Simulation summary

DFT-r2SCAN gives Fe₉Zn₂Cd in Cmmm (remark: doubtful: it includes the strain energy of another functional's geometry) a mixing enthalpy with respect to P4/mmm Fe₃Zn and P4/mmm Fe₃Cd of 98.92 meV atom⁻¹.